Crystal	Space group	System	Functional	Remark	Result
Rb3Ce2YSe6	C2/m	-	r2SCAN+rVV10	-	⟨q_Bader⟩(Rb) 0.79 e; ⟨q_Bader⟩(Ce) 1.82 e; ⟨q_Bader⟩(Y) 1.98 e; ⟨q_Bader⟩(Se) -1.33 e
SiS glass (atomic ratio Si:S = 20:80)	-	-	DFT (r2SCAN)	a learned potential made the glass	static k value 4.679
CsHIF₇	P1̄	-	DFT (r2SCAN)	-	⟨V_Bader⟩(Cs) 35.8 Å3; ⟨V_Bader⟩(H) 0.9 Å3; ⟨V_Bader⟩(I) 12.3 Å3; ⟨V_Bader⟩(F) 16.5 Å3
Sb₃O₄F	P2₁/c	vacant oxygen site (Va(O)), 4e (0.38, 0.17, 0.53)	hybrid DFT (HSE06)	further charges may be stable	(2+/0) level relative to the valence band maximum 1.84 eV; (2+/0) level's depth below the conduction band minimum 2.15 eV; (0/2−) level relative to the valence band maximum 3.16 eV; (0/2−) level's depth below the conduction band minimum 0.82 eV
Na₂PtSe₂	Cmc2₁	-	DFT (r2SCAN)	-	wavenumber of the most intense Raman band 182 cm-1; percent area of the most intense Raman band 19; Raman efficiency of the strongest peak 870 ×10⁻⁹ per cm per sr; total Raman scattering efficiency 4500 ×10⁻⁹ per cm per sr; directionally averaged high-frequency permittivity 6.58
a-SiO₂/largely crystalline HfO₂ stack with a dipole layer of 50% Dy/50% W oxide	-	-	r2SCAN with HSE06's opening	a learned potential made the glass; 4f levels left out	theoretical band gap of the slab 4.105 eV
CuGa3As2Se2	P-4m2	Tb on Cu's site	hybrid DFT (HSE06)	further charges may be stable; 4f levels left out	(2+/+) level relative to the valence band maximum 0.94 eV; (2+/+) level's depth below the conduction band minimum 0.03 eV; (+/0) level relative to the valence band maximum 0.97 eV; (+/0) level's depth below the conduction band minimum 0.00 eV
CaFe2O4-type BaLa₂O₄	-	vacant oxygen site (Va(O)), Wyckoff 4c, x = 0.49, y = 0.25, z = 0.28	DD-RSH-CAM	further charges may be stable	(2+/+) level relative to the valence band maximum 3.84 eV; (2+/+) level's depth below the conduction band minimum 1.87 eV; (+/0) level relative to the valence band maximum 5.08 eV; (+/0) level's depth below the conduction band minimum 0.63 eV
MgHg₄STe₄	I4̄m2	(001) in-plane biaxial strain of +0.75%	DFT (r2SCAN)	-	lowest ω_opt(Γ) (< 0 if imaginary) 11.06 cm-1
rock-salt BaO	Fm3̄m	hydrogen interstitial defect (Hᵢ)	r2SCAN with HSE06 band edges	-	(+/−) level relative to the valence band maximum 2.75 eV; (+/−) level's depth below the conduction band minimum 0.57 eV
apatite-type Ba₅(AsO₄)₃Cl	-	-	DFT (r2SCAN)	-	ab-plane hole mass 35 m0; mh* along c 4.2 m0
Y₂ScPt₆Pd₃	C2/m	(010) in-plane biaxial strain of -0.75%	DFT-PBEsol	-	density of electronic states g(E) within roughly 0.4 eV on either side of the Fermi level 0.676 states/eV per atom; strain energy 1.926 meV/atom; half-trace of the in-plane stress tensor (compression negative) -2.536 GPa